DFT results

| Formula | Method | Bandgap calculated with the PBE0 hybrid functional [eV] |
|---|---|---|
| cubic double perovskite AlO6Sr2Ta | PBE0 | 6.00 |